Calculated properties

With r²SCAN, we obtain for FeHf$_2$ZrN$_5$ (Pbam) a magnetic moment of 0.00 μB per formula unit.
With PBEsol+SOC, we obtain for MoFe$_3$ (I4/mmm) (remark: doubtful; another spin order may be lower) a magnetic moment of 0.88 μB per formula unit.
Calculations on Co$_2$NbIn (Fm$\bar{3}$m) with r²SCAN yield a magnetic moment per formula unit of 2.0 μB.
Calculations on Ca$_2$VO$_4$ (P2$_1$/c) with r²SCAN+U (remark: the magnetic order is undecided) yield a total spin moment per formula unit of 1.00 μB.
With rev-vdW-DF2, we obtain for Ce2GeCl2 (P-3m1) a net moment of 1.87 μB/formula unit.
With revPBE, we obtain for CeTe$_3$ (Cmcm) (remark: it relaxed far from the starting structure; in its own antiferromagnetic order) a magnetic moment of 0.00 μB/formula unit.
With r²SCAN, we obtain for Ag$_3$NSeO$_3$ (R3c) a magnetic moment per formula unit of 0.00 μB.
With r²SCAN, we obtain for LaFeC2 (Cc) (remark: other calculations of this phase find no net moment) a total magnetic moment of 1.20 μB/formula unit.